DFT results

According to r2SCAN+U, MnZrO3 in R3c has a constant-volume heat capacity (Cv, 50 K) of 13.0 J/(mol K), a constant-volume heat capacity (Cv, 100 K) of 41.5 J/(mol K), a constant-volume heat capacity (Cv, 200 K) of 81.5 J/(mol K), a constant-volume heat capacity (Cv, 298 K) of 100.0 J/(mol K), a constant-volume heat capacity (Cv, 600 K) of 117.5 J/(mol K) and a constant-volume heat capacity (Cv, 1000 K) of 122.0 J/(mol K).